First-principles data

According to r²SCAN with spin–orbit coupling, NiRh2 (Immm) has an orbital moments (spins along c, Ni) of 0.057 μB and an orbital moments (spins along b, Ni) of 0.053 μB. At the r²SCAN with spin–orbit coupling level, Co4Rh5 (I4/mmm) shows an orbital moments (spins along c, Co) of 0.079 μB and an orbital moments (spins along a, Co) of 0.083 μB. According to r²SCAN with spin–orbit coupling, MoCr2PtN (P4/mmm) has an orbital moments (spins along c, Cr) of -0.007 μB. According to r²SCAN with spin–orbit coupling, V6AuGe (Pm-3) has an orbital moments (spins along [111], V) of -0.012 μB and an orbital moments (spins along [2 −1 −1], V) of -0.016 μB. According to r²SCAN with spin–orbit coupling, Co2Rh9Zn (P4/mmm) has an orbital moments (spins along c, Co) of 0.077 μB and an orbital moments (spins along a, Co) of 0.079 μB. According to r²SCAN with spin–orbit coupling, NaCrSe2 (R-3m) has an orbital moments (spins along a, Se) of 0.003 μB. At the r²SCAN with spin–orbit coupling level, Fe3CoRh12 (P4/mmm) shows an orbital moments (spins along c, Co) of 0.081 μB and an orbital moments (spins along a, Co) of 0.085 μB. According to r²SCAN with spin–orbit coupling, YFeBC (P4/nmm) has an orbital moments (spins along c, Y) of -0.001 μB, an orbital moments (spins along c, C) of -0.002 μB and an orbital moments (spins along a, C) of 0.003 μB.